Simulation summary

When tetragonal Bi2Sn2NaK in P4mm, #99 is calculated with AM05, the volume of the conventional unit cell is 222.0 Å³, the number of atoms in the cell is 6 and the volume per atom is 37.00 Å³.
When PuOCl in P4/nmm is calculated with MACE-MPA-0 (machine-learned potential), the volume of the unit cell (6 atoms) is 109.4 Å³.
We ran r2SCAN on orthorhombic In2Cu3Pt3 in Pmmm, #47 and found that its unit cell volume is 120.5 Å³, its number of formula units Z is 1 and its volume per atom is 15.06 Å³.
We ran r2SCAN on tetragonal CuK3C4 in P4_2/mcm, #132 and found that its unit-cell volume (Z = 2) is 400.5 Å³.